{"compound": "SrCoSb2", "space_group": "P2_1/m", "method": "r2SCAN+rVV10", "mean Bader effective charge QB of Sr [e]": 1.38, "mean Bader effective charge QB of Co [e]": -0.08, "mean Bader effective charge QB of Sb [e]": -0.65}